Calculated properties

Crystal, System, Method, "Relative energy of the most stable configuration found at 3.61 Å separation (q = +1, closest pair set to zero) [eV]", "Relative energy of the most stable configuration found at 3.62 Å separation (q = +1, closest pair set to zero) [eV]"
4H-silicon carbide, nearest-neighbor Ga_{Si}–O_{C} pair, DFT-r2SCAN, 1.05, 1.05